## interface of In0.4375Al0.4375Ga0.125P with GaAs, coherently strained to (001)-oriented GaAs
HSE06 with spin–orbit coupling results
valence band step from GaAs to In0.4375Al0.4375Ga0.125P: -0.721 eV
calculated band gap E_g of In0.4375Al0.4375Ga0.125P: 2.164 eV
calculated band gap E_g of GaAs: 1.304 eV

## interface of LaAl0.25Y0.75O3 with LaScO3, coherently strained to (001)-oriented LaScO3
a dielectric-dependent hybrid with spin–orbit coupling results
valence band step from LaScO3 to LaAl0.25Y0.75O3: 0.066 eV
calculated band gap E_g of LaAl0.25Y0.75O3: 6.654 eV
calculated band gap E_g of LaScO3: 6.168 eV

## interface of K0.5Na0.5TaO3 with Ba0.5Ca0.5Zr0.25Ti0.75O3, coherently strained to (001)-oriented K0.5Na0.5TaO3
a dielectric-dependent hybrid with spin–orbit coupling results
valence band step from Ba0.5Ca0.5Zr0.25Ti0.75O3 to K0.5Na0.5TaO3: -0.222 eV
calculated band gap E_g of K0.5Na0.5TaO3: 3.946 eV
calculated band gap E_g of Ba0.5Ca0.5Zr0.25Ti0.75O3: 3.625 eV

## interface of ZnO with Mg0.3125Cd0.125Zn0.5625O, coherently strained to (0001)-oriented ZnO
HSE06 with spin–orbit coupling results
remark: this method failed a lab check: barrier for holes
valence band step from Mg0.3125Cd0.125Zn0.5625O to ZnO: 0.122 eV

## In0.0625Al0.9375As/ZnSe on GaAs(110)
HSE06 with spin–orbit coupling results
valence band step from ZnSe to In0.0625Al0.9375As: 0.595 eV
calculated band gap E_g of In0.0625Al0.9375As: 1.90 eV
calculated band gap E_g of ZnSe: 2.32 eV

## interface of AlP0.8125Sb0.1875 with In0.5625Al0.4375P, coherently strained to (001)-oriented Al0.625Ga0.375As
HSE06 with spin–orbit coupling results
valence band step from In0.5625Al0.4375P to AlP0.8125Sb0.1875: 0.288 eV
calculated band gap E_g of AlP0.8125Sb0.1875: 1.511 eV
calculated band gap E_g of In0.5625Al0.4375P: 2.200 eV

## interface of β-Al0.75Ga1.25O3 with β-Al0.5In0.25Ga1.25O3, coherently strained to (−201)-oriented β-Al0.25Ga1.75O3
a dielectric-dependent hybrid with spin–orbit coupling results
remark: this method failed a lab check: barrier for holes
valence band step from β-Al0.5In0.25Ga1.25O3 to β-Al0.75Ga1.25O3: -0.245 eV

## interface of β-Al0.5In0.5GaO3 with β-Al1.25Ga0.75O3, coherently strained to (010)-oriented β-Ga2O3
a dielectric-dependent hybrid with spin–orbit coupling results
remark: this method failed a lab check: barrier for holes
valence band step from β-Al1.25Ga0.75O3 to β-Al0.5In0.5GaO3: 0.293 eV

## interface of β-Al0.5Ga1.5O3 with β-Al1.25Ga0.75O3, coherently strained to (001)-oriented β-Al0.75Ga1.25O3
a dielectric-dependent hybrid with spin–orbit coupling results
remark: this method failed a lab check: barrier for holes
valence band step from β-Al1.25Ga0.75O3 to β-Al0.5Ga1.5O3: 0.184 eV

## interface of β-Al0.75In0.5Ga0.75O3 with β-AlIn0.5Ga0.5O3, coherently strained to (001)-oriented β-Ga2O3
a dielectric-dependent hybrid with spin–orbit coupling results
remark: this method failed a lab check: barrier for holes
valence band step from β-AlIn0.5Ga0.5O3 to β-Al0.75In0.5Ga0.75O3: 0.077 eV

## interface of β-Al0.25Ga1.75O3 with β-Al1.25In0.5Ga0.25O3, coherently strained to (001)-oriented β-Al1.25In0.5Ga0.25O3
a dielectric-dependent hybrid with spin–orbit coupling results
remark: this method failed a lab check: barrier for holes
valence band step from β-Al1.25In0.5Ga0.25O3 to β-Al0.25Ga1.75O3: 0.177 eV

## β-Al1.25Ga0.75O3/β-Al1.5Ga0.5O3 on β-Al0.25Ga1.75O3(010)
a dielectric-dependent hybrid with spin–orbit coupling results
remark: this method failed a lab check: barrier for holes
valence band step from β-Al1.5Ga0.5O3 to β-Al1.25Ga0.75O3: 0.078 eV

## interface of In0.0625Al0.625Ga0.3125N with GaN, coherently strained to (0001)-oriented GaN
HSE06 with spin–orbit coupling results
remark: this method failed a lab check: barrier for holes
valence band step from GaN to In0.0625Al0.625Ga0.3125N: -0.430 eV

## interface of KTaO3 with LaAl0.5In0.5O3, coherently strained to (001)-oriented SrTiO3
a dielectric-dependent hybrid with spin–orbit coupling results
valence band step from LaAl0.5In0.5O3 to KTaO3: -0.018 eV
calculated band gap E_g of KTaO3: 3.854 eV
calculated band gap E_g of LaAl0.5In0.5O3: 6.431 eV

## interface of AgTaO3 with K0.5Ag0.5Ta0.75Nb0.25O3, coherently strained to (001)-oriented SrTiO3
a dielectric-dependent hybrid with spin–orbit coupling results
valence band step from K0.5Ag0.5Ta0.75Nb0.25O3 to AgTaO3: 0.225 eV
calculated band gap E_g of AgTaO3: 3.285 eV
calculated band gap E_g of K0.5Ag0.5Ta0.75Nb0.25O3: 3.162 eV

## PbZr0.5Ti0.5O3/KNbO3 on GdScO3(001)
a dielectric-dependent hybrid with spin–orbit coupling results
valence band step from KNbO3 to PbZr0.5Ti0.5O3: 0.920 eV
calculated band gap E_g of PbZr0.5Ti0.5O3: 3.102 eV
calculated band gap E_g of KNbO3: 2.932 eV

## MgSe0.8125Te0.1875/GaSb on GaSb(110)
HSE06 with spin–orbit coupling results
valence band step from GaSb to MgSe0.8125Te0.1875: -2.007 eV
calculated band gap E_g of MgSe0.8125Te0.1875: 2.832 eV
calculated band gap E_g of GaSb: 0.593 eV

## interface of NaNbO3 with KNbO3, coherently strained to (001)-oriented NaNbO3
a dielectric-dependent hybrid with spin–orbit coupling results
valence band step from KNbO3 to NaNbO3: -0.082 eV
calculated band gap E_g of NaNbO3: 3.531 eV
calculated band gap E_g of KNbO3: 2.996 eV

## interface of GaAs0.9375P0.0625 with In0.4375Al0.25Ga0.3125P, coherently strained to (001)-oriented GaAs
HSE06 with spin–orbit coupling results
valence band step from In0.4375Al0.25Ga0.3125P to GaAs0.9375P0.0625: 0.586 eV
calculated band gap E_g of GaAs0.9375P0.0625: 1.354 eV
calculated band gap E_g of In0.4375Al0.25Ga0.3125P: 2.169 eV

## BaHf0.75Ti0.25O3/K0.5Ag0.5TaO3 on NdScO3(001)
a dielectric-dependent hybrid with spin–orbit coupling results
valence band step from K0.5Ag0.5TaO3 to BaHf0.75Ti0.25O3: -0.444 eV
calculated band gap E_g of BaHf0.75Ti0.25O3: 4.545 eV
calculated band gap E_g of K0.5Ag0.5TaO3: 3.565 eV

## interface of CdTe with In0.9375Al0.0625Sb, coherently strained to (110)-oriented InSb
HSE06 with spin–orbit coupling results
valence band step from In0.9375Al0.0625Sb to CdTe: -0.700 eV
calculated band gap E_g of CdTe: 1.267 eV
calculated band gap E_g of In0.9375Al0.0625Sb: 0.147 eV

## interface of LaAl0.5Lu0.5O3 with PbHf0.75Ti0.25O3, coherently strained to (001)-oriented LaAl0.5Lu0.5O3
a dielectric-dependent hybrid with spin–orbit coupling results
valence band step from PbHf0.75Ti0.25O3 to LaAl0.5Lu0.5O3: -0.668 eV
calculated band gap E_g of LaAl0.5Lu0.5O3: 6.499 eV
calculated band gap E_g of PbHf0.75Ti0.25O3: 2.974 eV

## Si0.4375Ge0.46875Sn0.09375/Ge on Ge(001)
HSE06 with spin–orbit coupling results
valence band step from Ge to Si0.4375Ge0.46875Sn0.09375: -0.243 eV
calculated band gap E_g of Si0.4375Ge0.46875Sn0.09375: 0.820 eV
calculated band gap E_g of Ge: 0.716 eV

## interface of InAs with In0.75Al0.25As0.875Sb0.125, coherently strained to (001)-oriented InAs
HSE06 with spin–orbit coupling results
valence band step from In0.75Al0.25As0.875Sb0.125 to InAs: -0.0488 eV
calculated band gap E_g of InAs: 0.300 eV
calculated band gap E_g of In0.75Al0.25As0.875Sb0.125: 0.552 eV